Computed values

Ag2CdZn3Ga2S8 in P1 by r2SCAN meta-GGA => total spin moment 0.00 μB/formula unit
NiHfF<sub>7</sub> in P2/c, no. 13 by r²SCAN+rVV10 => net moment 0.00 μB/formula unit
CoAl<sub>3</sub> in R-3m, no. 166 by DFT (PBE) (remark: another spin order may be lower) => net magnetic moment 0.56 μB/formula unit
LiRuF<sub>6</sub> in R-3, no. 148 by DFT (PBE) (remark: other calculations of this phase find no net moment) => total spin moment 3.00 μB/formula unit
Ba3MnGe4Sb2 in Cmcm by r2SCAN meta-GGA => total spin moment 0.00 μB/formula unit
Mn<sub>3</sub>O<sub>5</sub> in P2/m, no. 10 by r²SCAN+U => total spin moment 0.00 μB per formula unit
Sc<sub>5</sub>S<sub>7</sub> in C2/m, no. 12 by DFT (PBEsol) => magnetic moment per formula unit 0.00 μB
Sr7Ge2Te2S7 in Pmn21 by r2SCAN meta-GGA => magnetic moment 0.00 μB per formula unit